[r2SCAN] orthorhombic copper thiogallate (Ima2): theoretical density = 4.390 g/cm³, average nearest-neighbor distance ⟨dNN⟩ = 2.256 angstrom, unit-cell parameter a = 7.518 angstrom, b lattice parameter = 7.505 angstrom, c = 10.59 angstrom; vs measured: CuGaS2 (gallite, I-42d): density 4.35 g/cm³ (calculated from X-ray cell)
[r2SCAN] Co₀.₈₃Ta₀.₁₇ metallic glass (remark: a learned potential made the glass): density (d) = 11.013 g/cm³, mean coordination number (MCN) = 12.53, bond length (mean) = 2.573 angstrom, formation energy per atom = 0.064 eV atom⁻¹
[r²SCAN+rVV10] a-Ge₀.₄₄Te₀.₂₂Se₀.₁₁S₀.₂₃ (remark: a learned potential made the glass; this method failed its lab check; its conductivities tend to be low): κAF(600 K) = 0.178 W/m-K
[r²SCAN+rVV10] AcPaC2 (R-3m): ΔEf = -0.22 eV atom⁻¹
[r2SCAN] ferroelectric lithium metatantalate (R3c): B0 = 134 GPa; vs measured: bulk modulus 125.9 GPa (single crystal, 298 K, constant E, Reuss value from measured single-crystal elastic constants)
[HSE06] Li3Tl (Fm-3m), at 4.5 GPa: DOS within ~0.2 eV of EF = 0.306 states/eV per atom, Fermi velocity averaged over the Fermi surface = 10.52 10⁵ m/s
[HSE06] tetragonal Ba₂CuUO₆ (I4/mmm): max. abs. magnetic moment per Cu atom (within atomic spheres) = 0.74 μ_B
[r2SCAN] monoclinic LiSrGaN₂ (C2/m): electron mass parallel to the a-axis = 0.25 m_0, effective mass of electrons along the crystallographic b axis = 0.27 m_0, me* along c = 0.29 m_0
[r²SCAN+rVV10 shifted to the HSE06 gap] orthorhombic In₂(O₂)F₆ (Fmmm): direct optical absorption onset E_onset at 1 μm⁻¹ = 7.44 eV, calculated excess of the optical onset over the energy gap = 3.21 eV, direct optical absorption onset E_onset at 10 μm⁻¹ = 7.59 eV, direct absorption coefficient at 589 nm = 0.00 per μm, ideal solar cell efficiency η (thickness L = 0.5 μm, direct absorption) = 0.0 %
[r²SCAN+U] Ce2O3 (P-3m1): ΔEf = -3.77 eV atom⁻¹; vs measured: formation enthalpy -1800 kJ/mol (hexagonal, 298.15 K)
[r2SCAN] Zn2SnSiP4 (I-4): energy above the convex hull = 9 meV atom⁻¹, cohesive energy per atom = 3.38 eV atom⁻¹, theoretical density = 4.03 g/cm³, formation enthalpy with spin-orbit coupling = -0.330 eV atom⁻¹
[r2SCAN] triclinic Yb₃AuO₆ (P-1): NN Au–O separation = 1.99 angstrom, NN Yb–O separation = 2.18 angstrom
[HSE06] MgCd2Ge3P6 (I-42d): calculated minimum direct band gap = 2.01 eV, theoretical density = 4.05 g/cm³, energy relative to competing phases = 0 meV atom⁻¹
[PBEsol] tetragonal Ba₂CoAgC (P4/mmm): lowest ω_opt(Γ) (< 0 if imaginary) = 24.42 cm-1
[r2SCAN] AgGaTe2 (I-42d), (110) surface: VBM depth below vacuum = 5.39 eV
[r2SCAN] monoclinic Ba₃Zn₄Ga₂ (C2/m): elastic stiffness C46 = -6.5 GPa
[r²SCAN with spin–orbit coupling] trigonal Mg₂ZnO₃ (P-3m1), hole transport: Seebeck coefficient α for a doping density of 1e+18/cm³ at 300 K = 691 μV K⁻¹, Seebeck coefficient α for a doping density of 1e+19/cm³ at 300 K = 493 μV K⁻¹, Seebeck coefficient α for a doping density of 1e+20/cm³ at 300 K = 298 μV K⁻¹, Seebeck coefficient α for a doping density of 1e+21/cm³ at 300 K = 128 μV K⁻¹
[r²SCAN+rVV10, harmonic] CsTlAg2I4 (P4/mcc), element: Ag: one-dimensional root-mean-square displacement of silver at 298 K from dispersion-corrected r2SCAN = 0.205 angstrom
[r²SCAN+rVV10] tetragonal K₂GeI₂Cl₂ (I4/mmm): NN Ge–Cl separation = 2.59 angstrom, NN Ge–I separation = 2.98 angstrom, NN K–Cl separation = 3.42 angstrom
[r²SCAN+rVV10 with HSE06 band edges] lithium metasilicate (100) covered by zinc(0001): n-type SBH = 3.00 eV
[r²SCAN+rVV10] monoclinic C₃₄H₂₈CaN₂O₈P₂ (C2): average Ca Bader charge = 1.66 e, average C Bader charge = 0.10 e, average P Bader charge = 3.86 e, average O Bader charge = -1.48 e, average N Bader charge = -1.34 e, average H Bader charge = 0.07 e
[HSE06] cubic Ra₂FeSbO₆ (Fm-3m): calculated minimum direct band gap = 3.33 eV, calculated Eg (with SOC) = 3.20 eV
[r2SCAN] monoclinic Nb₄Pd (C2/m): EFG Vzz (Pd) = -3.71 ×10²¹ V/m², Pd quadrupolar asymmetry parameter ηQ = 0.47, magnitude of the Pd quadrupole coupling constant = 59.1 MHz, highest NQR transition frequency for Pd = 17.1 MHz
[MS-PBEl] hexagonal V₂W₃N₅ (P-6m2) (remark: doubtful: it includes the strain energy of another functional's geometry): ΔEf = -0.44 eV atom⁻¹